Ca3Ni6SiB2 in R-3m; DFT (r2SCAN); absorption cross section per particle volume (C_abs/V) for a small sphere immersed in water, 400 to 700 nm: 24 μm²/μm³; absorption cross section per particle volume (C_abs/V) for a small sphere immersed in water, 700 to 1350 nm: 5.9 μm²/μm³
BaHfAs2 in R-3m; mBEEF; electronic density of states near the Fermi level (within about 0.2 eV): 0.118 states/eV per atom
Ca4YMg5 in P4/mmm; DFT (r2SCAN); principal component of the electric field gradient at the yttrium site: 2.91 ×10²¹ V/m²; Y quadrupolar asymmetry parameter ηQ: 0.00
Rb2CuCl4·2H2O in P42/mnm; r2SCAN+U; energy above the convex hull: 1 meV/atom; mass per unit volume: 2.94 g/cm^3
melt-quenched amorphous Fe66Si18B16; DFT (r2SCAN) (remark: a learned potential made the glass); mass density ρm: 6.750 g/cm^3; ⟨CN⟩: 11.955; average bond length d_avg: 2.472 angstrom; energy of formation from the elements: -0.068 eV/atom
UFeAs2 in P4/nmm; DFT (r2SCAN); bulk resistivity times mean free path along the axis where the product is largest: 524 ×10⁻¹⁶ Ω m²
Ba2SrIrO6 in Fm-3m; r2SCAN shifted to the HSE06 gap; 589 nm absorption coefficient due to k-conserving transitions: 0.35 per μm; limiting efficiency of a 0.5-micrometre-thick solar cell based on the direct absorption spectrum: 14.4 %
AmNbO4 in P2/c; DFT (r2SCAN); electron effective mass: 8.80 m₀
SnNb3S6 in P63/mcm; DFT (r2SCAN); max. phonon frequency: 400 1/cm; centroid of the phonon DOS: 243 1/cm; Debye temperature from the mean phonon frequency: 466 K; largest phonon band gap: 56 1/cm; vibrational zero-point energy: 45.2 meV/atom; constant-volume specific heat (Cv, 298 K): 0.372 J g⁻¹ K⁻¹
MnZrF6 in R-3; r2SCAN+U; ⟨V_Bader⟩(Mn): 10.0 Å3; ⟨V_Bader⟩(Zr): 9.9 Å3; ⟨V_Bader⟩(F): 16.9 Å3
Ag2MnPuO6 in R-3; hybrid DFT (HSE06); calculated Eg^dir: 1.15 eV
LaHf2Fe9 in R-3m; r2SCAN + spin-orbit coupling; κ (magnetic hardness): 1.10; theoretical maximum energy product: 295 kJ/m³; μ₀M_spin: 1.22 T